HSE06 hybrid DFT gives KGaPo2 [I4/mcm, No. 140] a computed electronic band gap of 0.85 eV.

optB88-vdW gives SrRh3Zn2 [P6/mmm, No. 191] a computed electronic band gap of 0.00 eV.

HISS gives AlB2P3 [P3m1, No. 156] a computed electronic band gap of 1.15 eV.

r2SCAN meta-GGA predicts that wurtzite BP [P63mc] (+0.5% biaxial strain in the (10-10) plane) has a computed electronic band gap of 1.21 eV. Experiment gives unstrained BP (zinc blende, F-43m) a band gap of 1.97 eV (single crystal, 298 K, indirect, electroluminescence).